DFT results

We ran PBEsol+DMFT on MnCo (#51) and found that its Sommerfeld coefficient γ is 7.784 mJ/(mol K²).
When TiAl2 (#180) is calculated with PBEsol+DMFT, the Sommerfeld coefficient γ is 10.497 mJ/(mol K²).
We ran PBEsol+DMFT on HfRuRhIn (#216) and found that its Sommerfeld coefficient γ is 1.032 mJ/(mol K²).
We ran r²SCAN+rVV10 on praseodymium oxide iodide (PrOI) (#129) and found that its S_vib at 50 K is 15.6 J/(mol K), its S_vib at 100 K is 39.9 J/(mol K), its S_vib at 200 K is 76.2 J/(mol K), its S_vib at 298 K is 101.4 J/(mol K), its S_vib at 600 K is 150.6 J/(mol K) and its S_vib at 1000 K is 188.1 J/(mol K).
When Sr2MgZn3Sn4 (P-4m2) is calculated with DFT-r2SCAN, the distance to the convex hull is 7 meV/atom, the cohesive energy is 2.71 eV atom⁻¹, the electronic DOS g(E_F) is 0.22 per eV per atom, the γ_bare is 5.2 mJ/(mol K²), the D_calc is 5.75 g/cm³ and the spin-orbit-corrected formation energy per atom is -0.434 eV atom⁻¹.
We ran DFT-r2SCAN on Ta3Zn3N (Fd-3m) and found that its distance to the convex hull is 0.0 meV/atom, its cohesive energy is 5.27 eV atom⁻¹, its electronic DOS g(E_F) is 0.52 per eV per atom, its γ_bare is 8.61 mJ/(mol K²), its D_calc is 12.93 g/cm³ and its spin-orbit-corrected formation energy per atom is -0.553 eV atom⁻¹.
When Zr2Ta8Mn9 (#139) (double counting: fixed, bands: r2scan, kelvin: 600) is calculated with r²SCAN+DMFT at 600 K with a fixed double counting, the smaller of the magnetic-ion shares of the valence and conduction band edge states in DMFT, taken as 0 when no gap exists or a wide band sets it is 0.00 % and the electronic heat capacity coefficient by DMFT is 44 mJ/(mol K²).
We ran r²SCAN+rVV10 on NiPt2Te6 (#12) and found that its distance to the convex hull is 35 meV/atom, its cohesive energy is 3.91 eV atom⁻¹, its electronic DOS g(E_F) is 0.32 per eV per atom, its γ_bare is 6.75 mJ/(mol K²), its D_calc is 8.63 g/cm³ and its spin-orbit-corrected formation energy per atom is -0.319 eV atom⁻¹.
When delta1-molybdenum mononitride (MoN) is calculated with r²SCAN, quasi-harmonic to first order, at constant pressure, with the electrons' part, if any, the heat capacity at constant pressure at 300 K (r2SCAN) is 41.8 J/(mol K).
We ran DFT-r2SCAN on SrPdSn2Si (#107) and found that its distance to the convex hull is 32 meV/atom, its cohesive energy is 3.96 eV atom⁻¹, its electronic DOS g(E_F) is 0.30 per eV per atom, its γ_bare is 3.60 mJ/(mol K²), its D_calc is 6.50 g/cm³ and its spin-orbit-corrected formation energy per atom is -0.544 eV atom⁻¹.
We ran PET-OMat, harmonic, at constant volume, on a structure that the potential relaxed and DFT didn't on HfMn2C2 (#113) and found that its harmonic heat capacity at 298 K by a learned potential is 96.5 J/(mol K).
When TiHfAu (#164) (keeping the TiNbAu lattice) is calculated with PBEsol+DMFT, the Sommerfeld coefficient γ is 9.750 mJ/(mol K²).
When Hf4B2BiS (#187) is calculated with a learned potential, harmonic, on a structure that the potential relaxed and DFT didn't, the upper-to-lower edge frequency ratio of the lowest phonon band gap (machine-learning potential, 1 if no gap) is 1.34, the zero-point vibrational energy (ZPVE) from a machine-learning interatomic potential is 47.6 meV/atom and the vibrational entropy at 298 K by a learned potential is 230.4 J/(mol K).
When Cs2PtO2 (#139) is calculated with r²SCAN+rVV10, the S_vib at 50 K is 47.0 J/(mol K), the S_vib at 100 K is 100.0 J/(mol K), the S_vib at 200 K is 167.5 J/(mol K), the S_vib at 298 K is 210.5 J/(mol K), the S_vib at 600 K is 291.5 J/(mol K) and the S_vib at 1000 K is 354.0 J/(mol K).
We ran DFT-r2SCAN on KNaZnO2 (#15) and found that its constant-volume heat capacity at 50 K is 26.0 J/(mol K), its constant-volume heat capacity at 100 K is 59.0 J/(mol K), its constant-volume heat capacity at 200 K is 94.0 J/(mol K), its constant-volume heat capacity at 298 K is 108.0 J/(mol K), its constant-volume heat capacity at 600 K is 120.0 J/(mol K) and its constant-volume heat capacity at 1000 K is 123.0 J/(mol K).
When Y3Cu4Au2 (C2/m) is calculated with DFT-r2SCAN, the distance to the convex hull is 58 meV/atom, the cohesive energy is 4.34 eV atom⁻¹, the electronic DOS g(E_F) is 0.54 per eV per atom, the γ_bare is 11.52 mJ/(mol K²), the D_calc is 8.71 g/cm³ and the spin-orbit-corrected formation energy per atom is -0.498 eV atom⁻¹.